Calculated properties

Calculations on a Ba(Ga) center in hexagonal GaN with hybrid DFT (HSE06) (remark: further charges may be stable) yield an emission bandwidth at room temperature for electron capture by a center of charge 0 of 0.50 eV. With r2SCAN+rVV10, we obtain for a random alloy of HgSe0.5Te0.5 [P3221] a V/N of 28.6 Å^3/atom. Calculations on Dy2O2(CN2) [P-3m1] with DFT (r2SCAN) yield a closest C–N contact distance of 1.23 Å and a closest Dy–O contact distance of 2.22 Å. Calculations on K2LaIO6 [Fm-3m] with DFT (r2SCAN) yield a per-atom electron population of the occupied I(5p) states of 1.4, an iodine 5p band centre (filled states only, valence band top at zero) of -5.67 eV, a per-atom electron population of the occupied O(2p) states of 4.9 and an oxygen 2p band centre (filled states only, valence band top at zero) of -1.91 eV.